First-principles data

We ran DFT-r2SCAN on a crystalline MoTi/HfSiO4 stack, with 7 interfacial O atoms per nm² (remark: a learned potential made the glass; this method failed its lab check) and found that its Φm,eff is 4.279 eV.
We ran DFT-r2SCAN on crystalline VWN2 on amorphous ZrO2 with 2 O/nm² between them (remark: a learned potential made the glass; this method failed its lab check) and found that its Φm,eff is 3.970 eV.
We ran DFT-r2SCAN on a Ti3Y/Al2O3 stack (remark: a learned potential made the glass; this method failed a lab check: effective work function on HfO₂) and found that its Φm,eff is 3.52 eV.
When a largely disordered LaSr/Al2O3 stack, with 7 interfacial O atoms per nm² is calculated with DFT-r2SCAN (remark: a learned potential made the glass; this method failed its lab check), the Φm,eff is 2.979 eV.
We ran DFT-r2SCAN on a crystalline Zr/HfO2 stack, with 7 interfacial O atoms per nm² (remark: a learned potential made the glass; this method failed its lab check) and found that its Φm,eff is 3.557 eV.
We ran DFT-r2SCAN on Co3Ir on amorphous ZrO2 (remark: a learned potential made the glass; this method failed a lab check: effective work function on HfO₂) and found that its Φm,eff is 4.56 eV.
When a crystalline Ni3Ru/Al2O3 stack, with 4.5 interfacial O atoms per nm² is calculated with DFT-r2SCAN (remark: a learned potential made the glass; this method failed its lab check), the Φm,eff is 5.624 eV.
When an Al3Hf/ZrO2 stack is calculated with DFT-r2SCAN (remark: a learned potential made the glass; this method failed a lab check: effective work function on HfO₂), the Φm,eff is 3.685 eV.
When a crystalline MgMo/ZrO2 stack is calculated with DFT-r2SCAN (remark: a learned potential made the glass; this method failed its lab check), the Φm,eff is 3.446 eV.
When CrMn on amorphous SiO2 is calculated with DFT-r2SCAN (remark: a learned potential made the glass), the Φm,eff is 4.163 eV and the metal work function after separation from the dielectric is 4.201 eV.
We ran DFT-r2SCAN on a Co3Ta/HfO2 stack (remark: a learned potential made the glass; this method failed a lab check: effective work function on HfO₂) and found that its Φm,eff is 4.028 eV.
We ran DFT-r2SCAN on largely disordered LuRh on amorphous HfSiO4 (remark: a learned potential made the glass; this method failed its lab check) and found that its Φm,eff is 3.919 eV.
We ran DFT-r2SCAN on a crystalline Ti3AlC4/Al2O3 stack (remark: a learned potential made the glass; this method failed its lab check) and found that its Φm,eff is 3.496 eV.